DFT results

With DFT-r2SCAN, we obtain for VCoRuZn (F-43m, no. 216) a plasma energy of 1.89 eV, a v_F,rms of 3.25 ×10⁵ m/s and a ρ·λ of 47.1 ×10⁻¹⁶ Ω m².
Calculations on Ti2Ta8O (C2/m, no. 12) with DFT-r2SCAN yield a volume per atom of 16 Å³ per atom.